First-principles data

tetragonal AgY2La2 (I4/mmm) by DFT-r2SCAN => total magnetic moment 1.2 μB/formula unit
tetragonal ZrCaLi2F8 (I-4) by DFT-HSE06 => total spin moment per formula unit 0.00 μB